DFT results

r2SCAN run on La2Rh6P in Fm-3m, No. 225 finished: spectral position of the reflectivity minimum = 520 nm, reflectivity at the bottom of the spectral dip = 38 %
r2SCAN run on YSc2Zr in Amm2 finished: intraband plasma frequency = 2.97 eV, root-mean-square Fermi velocity = 2.55 ×10⁵ m/s, ρ0 × λ = 14.7 ×10⁻¹⁶ Ω m², ħω_p,min = 1.90 eV, highest plasma frequency ωp in any direction = 3.44 eV, resistivity–mean free path product along the best axis = 10.7 ×10⁻¹⁶ Ω m²